DFT results

AlNaSi (space group P4/nmm) was studied in PBE+D3(BJ), where its volume of the unit cell (Z = 2) equals 119.6 Å³ and its volume per atom equals 19.94 Å³.
Within DFT-r2SCAN, Zr3Be4B4 (space group I4/mmm) is found to have a volume of the unit cell (22 atoms) of 232.8 Å³ and a volume per atom of 10.58 Å³.
CuRh₃ (space group P4/mmm) was studied in PET-OMAD-S (machine-learned potential), where its volume of the unit cell equals 52.14 Å³ and its number of formula units Z equals 1.
Eu₂SeTe (space group R3̄m) was studied in DFT-PBE, where its volume of the unit cell (hexagonal axes) equals 376.0 Å³ and its number of formula units Z equals 3.
PbTh₃NaAs₃ (space group Pm3̄m) was studied in DFT-r2SCAN, where its volume of the unit cell equals 234.0 Å³, its number of atoms in the cell equals 8 and its volume per atom equals 29.25 Å³.
SnHfO₄ (space group P2₁/m) was studied in SevenNet-l3i5 (machine-learned potential), where its volume of the unit cell equals 143.4 Å³ and its number of atoms in the cell equals 12.
Within HSE12, HgMn₃Se₂Te₂ (space group P3m1) (remark: not the ground state) is found to have a volume of the unit cell of 241.6 Å³ and a number of atoms in the cell of 8.
Ti5V (space group Amm2) was studied in DFT-r2SCAN, where its volume of the unit cell (Z = 2) equals 204.4 Å³ and its volume per atom equals 17.03 Å³.
Within DFT-PBEsol, ZrSi (space group Cmmm) is found to have a volume of the unit cell of 69.85 Å³ and a number of formula units Z of 2.
Within r2SCAN+D3(BJ), Mg₃LiSc₈ (space group Cm) is found to have a volume of the unit cell of 554.2 Å³ and a number of atoms in the cell of 24.
Within DFT-PBEsol, AlVScAs (space group Pm) is found to have a volume of the unit cell of 130.6 Å³ and a number of formula units Z of 2.
HfZrBr8 (space group P2) was studied in r2SCAN+D3(BJ), where its volume of the unit cell equals 324.6 Å³ and its number of formula units Z equals 1.
Within DFT-PBE, MoHfN₂ (space group P3̄m1) is found to have a volume of the unit cell (4 atoms) of 44.15 Å³.
Fe₁₂Gd₂Si₇ (space group P6̄) was studied in PBE+U, where its volume of the unit cell (21 atoms) equals 273.0 Å³.
Within PET-OMat-S (machine-learned potential), Ga₂Co₄MnV (space group R3̄m) is found to have a volume of the unit cell (hexagonal axes) of 572.3 Å³ and a number of atoms in the cell of 48.
Within DFT-PBEsol, VNb₃Ta₂ (space group R3̄m) is found to have a volume of the unit cell (hexagonal axes) of 310.0 Å³ and a number of atoms in the cell of 18.